First-principles data

SrAuSbTe3 (space group P21/m); HSE; unit cell volume (12 atoms) 380.1 Å³
CaMgSi (space group P4/nmm); DFT-LDA; volume of the unit cell (6 atoms) 132.8 Å³
AuAgIn (space group P4/nmm); N12; unit cell volume 113.8 Å³; number of atoms in the cell 6
Ni3GeTe2 (space group P63/mmc); r2SCAN+rVV10; volume of the unit cell (12 atoms) 217.3 Å³; volume per atom 18.11 Å³
CoRu2Ni (space group P4/mmm); PET-OMat-S (machine-learned potential); unit cell volume 49.06 Å³; number of formula units Z 1
Ba3AlO (space group Pm-3m); PET-OMAD-S (machine-learned potential); unit cell volume 158.2 Å³; number of atoms in the cell 5
MnSiF6 (space group P21/c); r2SCAN+U; volume of the unit cell 196.2 Å³; number of atoms in the cell 16
NiPtTe3 (space group R-3m); r2SCAN+rVV10; volume of the unit cell (hexagonal axes) 688.5 Å³; number of atoms in the cell 30
La3SnO (space group Pm-3m); r2SCAN+rVV10; unit cell volume 127.7 Å³; number of atoms in the cell 5
LaInTe2 (space group R-3m); r2SCAN+rVV10; unit cell volume (hexagonal axes) 438.0 Å³; number of atoms in the cell 12
PbSn4SeTe4 (space group I4/mmm); rev-vdW-DF2; volume of the unit cell (20 atoms) 663.0 Å³
ScMnGe (space group P-62m); r²SCAN (remark: doubtful); unit cell volume (9 atoms) 157.5 Å³; volume per atom 17.51 Å³